DFT results

CaMnPH (P4/nmm) by r²SCAN → net magnetic moment μ 0.00 μ_B/atom
Hf5Ta3W4C12 (C2/m) by r²SCAN → net magnetic moment μ 0.00 μ_B/atom
Ba4Ti4(CN2)F22 (P-1) by r2SCANh → net magnetic moment μ 0.00 μ_B/atom
V2Cr4Ga3N3 (C2/c) by r²SCAN → net magnetic moment μ 0.00 μ_B/atom
MgMnCu4Al2 (P4/mmm) by r²SCAN (remark: not the ground state) → net magnetic moment μ 0.00 μ_B/atom
Ni (nickel), +1.5% [111] uniaxial strain, lateral dimensions fixed by OFR2 → net magnetic moment μ 0.68 μ_B/atom; vs experimental value: unstrained Ni (fcc, Fm-3m): saturation moment per atom = 0.61 μB
Ti3Nb3Al2 (Pmmm) by r²SCAN → net magnetic moment μ 0.01 μ_B/atom
RePt8 (I4/mmm) by r²SCAN → net magnetic moment μ 0.00 μ_B/atom
Ta6Mo5Co (Immm), (001) surface, 6.7 Å film by WC → net magnetic moment μ 0.09 μ_B/atom
AuHg (Pm-3m) by r²SCAN → net magnetic moment μ 0.00 μ_B/atom
Li4MnFe3O8 (C2/m) by r2SCAN+U → net magnetic moment μ 0.00 μ_B/atom
Rb3Np(PO4)2 (C2/m) by r²SCAN → net magnetic moment μ 0.29 μ_B/atom
LiY2RuO6 (P21/c) by HSE06 → net magnetic moment μ 0.30 μ_B/atom
SrY2F8 (C2/m) by r²SCAN → net magnetic moment μ 0.00 μ_B/atom
Sr2CuPuS5 (Cmc21) by r²SCAN → net magnetic moment μ 0.00 μ_B/atom
Y6CrTe2 (P-62m) by r²SCAN → net magnetic moment μ 0.00 μ_B/atom
kesterite-type copper cobalt tin selenide by r²SCAN → net magnetic moment μ 0.00 μ_B/atom
RbVI6 (C2/m) by r²SCAN (remark: doubtful: it relaxed to a cell whose proportions differ from the given one's by over 8%) → net magnetic moment μ 0.28 μ_B/atom
Li2In3Ge3 (P3m1) by r²SCAN → net magnetic moment μ 0.00 μ_B/atom
In2AsSe (P4/mmm) by PBEsol → net magnetic moment μ 0.00 μ_B/atom
SrCa2F7 (Cm) by r²SCAN → net magnetic moment μ 0.10 μ_B/atom
La8CoRuPd2 (P2/m) by r²SCAN → net magnetic moment μ 0.00 μ_B/atom
CeHICl (P-3m1) by r2SCAN+rVV10 → net magnetic moment μ 0.25 μ_B/atom
Ca2MgBe6Al3As9 (P63) by r²SCAN → net magnetic moment μ 0.00 μ_B/atom
TlTcHBr6 (P1) by r2SCAN+rVV10 → net magnetic moment μ 0.00 μ_B/atom
Ti2ZnN (R-3m) by r²SCAN → net magnetic moment μ 0.00 μ_B/atom
Ag11Sb (C2/m) by r²SCAN → net magnetic moment μ 0.00 μ_B/atom
Cr2PdTe6 (P-31m) by HSE06 → net magnetic moment μ 0.60 μ_B/atom
Nb3MoMn2 (P4/mmm) by r²SCAN → net magnetic moment μ 0.00 μ_B/atom
Sr16Bi7PdPtSc7O48 (P1) by r²SCAN → net magnetic moment μ 0.00 μ_B/atom
CrNi14Zn (P4/mmm) by r²SCAN → net magnetic moment μ 0.35 μ_B/atom
FePt2Ni (P4/mmm), (001)-plane biaxial strain: +1% by PBEsol → net magnetic moment μ 1.18 μ_B/atom